Calculated properties

Al2NP in R-3m; PBEsol; lowest Γ-point phonon frequency excluding acoustic modes (imaginary reported as negative) 218.5 cm-1; phonon-induced electrical resistivity parallel to the basal plane at 300 K 24.45 μΩ-cm; ρph(300 K) along c 33.87 μΩ-cm; λ 0.864; conduction-electron mean free path at 300 K 5.569 nm
ilmenite SnMgO₃; PBEsol; lowest Γ-point phonon frequency excluding acoustic modes (imaginary reported as negative) 153.8 cm-1; average lattice thermal conductivity at 300 K 12.94 W/m-K; κph(300 K) perpendicular to the c axis 13.08 W/m-K; c-axis phonon thermal conductivity κph at T = 300 K 12.66 W/m-K; isotopically pure lattice thermal conductivity κ_pure at 300 K, averaged over x, y and z 13.23 W/m-K; vs experiment: SnMgO3 (phase not stated): thermal conductivity = 0.0808 W/(cm K) (321.7 K, bulk density 5.18 g/cm3, water absorption 0.26%), thermal conductivity = 0.0761 W/(cm K) (317.3 K, bulk density 5.18 g/cm3, water absorption 0.26%)
CuKTe in P4/nmm; PET-OMAD-S (machine-learned potential); lowest Γ-point phonon frequency excluding acoustic modes (imaginary reported as negative) -27.21 cm-1
InSc₂N₃ in I4/mmm, under biaxial strain of +0.75% in the (001) plane; PBEsol; lowest Γ-point phonon frequency excluding acoustic modes (imaginary reported as negative) 131.0 cm-1; average lattice thermal conductivity at 300 K 14.33 W/m-K; κph(300 K) perpendicular to the c axis 16.13 W/m-K; isotopically pure lattice thermal conductivity κ_pure at 300 K, averaged over x, y and z 14.34 W/m-K
CaC₂ in I4/mmm; r2SCAN; lowest Γ-point phonon frequency excluding acoustic modes (imaginary reported as negative) 235.4 cm-1
MoS₂, free-standing 2D crystal; r2SCAN; lowest Γ-point phonon frequency excluding acoustic modes (imaginary reported as negative) 280.8 cm-1
KSnP in P63mc, on the lattice of KSnAs; rev-vdW-DF2; lowest Γ-point phonon frequency excluding acoustic modes (imaginary reported as negative) 36.86 cm-1
Al3P2Sb in P3m1; PBEsol; lowest Γ-point phonon frequency excluding acoustic modes (imaginary reported as negative) 58.34 cm-1; average lattice thermal conductivity at 300 K 25.40 W/m-K; κph(300 K) perpendicular to the c axis 31.28 W/m-K; c-axis phonon thermal conductivity κph at T = 300 K 13.64 W/m-K; isotopically pure lattice thermal conductivity κ_pure at 300 K, averaged over x, y and z 25.63 W/m-K